Simulation summary

When Tl₄Ge₈S₃ (R-3m) is calculated with r²SCAN+rVV10, the unit-cell volume (hexagonal axes, 45 atoms) is 1165 Å³.
We ran PET-OMat-S (machine-learned potential) on Ta₂VCo₂Ni (C2/m) and found that its cell volume V is 159.4 Å³ and its number of atoms in the cell is 12.
When SiP (P6₃/mmc) is calculated with r²SCAN+rVV10, the unit cell volume (8 atoms) is 164.3 Å³ and the volume per atom is 20.54 Å³.
When BiMn₂O₂(PO₄) (Pnma) is calculated with r²SCAN+U, the unit cell volume is 529.2 Å³ and the number of formula units Z is 4.
When Ni2Pt4Si3 (Amm2) is calculated with DFT (PBEsol), the unit cell volume (18 atoms) is 243.0 Å³ and the volume per atom is 13.50 Å³.
We ran PBEsol+D3 on Ga₂Al₂P₃As (Amm2) and found that its cell volume V is 333.3 Å³, its number of formula units Z is 2 and its volume per atom is 20.83 Å³.
When Ba2CdSbO6 (Fm-3m) is calculated with DFT (r2SCAN), the unit cell volume (40 atoms) is 594.8 Å³ and the volume per atom is 14.87 Å³.
We ran SevenNet-0 (machine-learned potential) on Hf₅AlSiC₃ (R3m) and found that its unit cell volume (hexagonal axes) is 466.8 Å³ and its number of atoms in the cell is 30.
We ran DFT (PBE) on Ag₂Hg (P6/mmm) and found that its volume of the unit cell (3 atoms) is 58.94 Å³ and its volume per atom is 19.65 Å³.
When YScCTe (P6₃mc) is calculated with DFT (LDA), the unit cell volume (8 atoms) is 151.7 Å³.
When Sb₂As₂Se₅I₂ (C2) is calculated with r²SCAN+rVV10, the cell volume V is 659.8 Å³ and the number of atoms in the cell is 22.
We ran r²SCAN+SOC on MgAt₂ (I-42d) and found that its conventional cell volume is 553.3 Å³ and its number of formula units Z is 4.